MgPd5Au2 (I4/mmm) by r2SCAN => mean Bader atomic volume of magnesium 5.4 Å³, mean Bader atomic volume of palladium 16.3 Å³, mean Bader atomic volume of gold 19.0 Å³